Compound	Space group	Functional	Remark	Result
Ni3PtCu3	R3m	r²SCAN	another spin order may be lower	total spin moment per formula unit 1.67 μB
bismuth niobium sulfide (BiNbS2)	#194	GGA-PBEsol	-	net moment per formula unit 0.00 μB
sodium thallium oxide (NaTlO2)	#166	r²SCAN	-	total magnetic moment per formula unit 0.00 μB
titanium iron carbide (Ti2Fe2C)	#227	r²SCAN	-	total spin moment 4.0 μB per formula unit
molybdenum antimonide (MoSb2)	#12	r²SCAN	-	net magnetic moment per f.u. 0.00 μ_B
C14 TiMn2	-	r²SCAN	-	net magnetic moment 0.00 μB/formula unit
potassium silver fluoride (KAg2F6)	#41	r²SCAN	-	magnetic moment 0.00 μB per formula unit
Mg2Er Laves phase	-	mBEEF	other calculations of this phase find no net moment	net magnetic moment 2.68 μB per formula unit